DFT results

ilmenite-type TlSbO3; QSGW with the vertex; vertex-corrected QSGW band gap 4.34 eV; minimum direct band gap from QSGW with vertex corrections 4.74 eV